compound; space group; system; functional; remark; result
Lu₂SbO₂; I4/mmm; -; DFT-PBEsol; -; lowest Γ-point phonon frequency excluding acoustic modes (imaginary reported as negative) 62.92 cm-1
BiAg₂F₆; C2/m; -; DFT-HSE06; -; theoretical band-gap energy 0.81 eV
Al₆Fe₆La; Immm; -; DFT-r2SCAN; -; bulk elastic modulus 112 GPa
Pt₂Ru₂Ni; I4/mmm; -; DFT-r2SCAN; -; net magnetic moment μ 0.27 Bohr magnetons per atom
CuNi₃Ca₂Sb₄; P4̄m2; -; DFT-r2SCAN; -; "lightness (L*) 64; CIE a* 9; CIELAB yellow-blue coordinate b* -9; chroma C* 13"
Y₆SbAs₃Se₂; C2; -; revTPSS; doubtful: it includes the strain energy of another functional's geometry; ΔH_f -1.73 eV per atom
BiRbO₂; C2/c; -; DD-r2SCANH with spin-orbit coupling; -; theoretical band-gap energy 4.04 eV
Hf₃N₄; C2/m; point defect Hᵢ, under the most favorable growth conditions for the defect; r2SCAN with HSE06 band edges; -; defect formation energy E^f for a mid-gap Fermi level 0.16 eV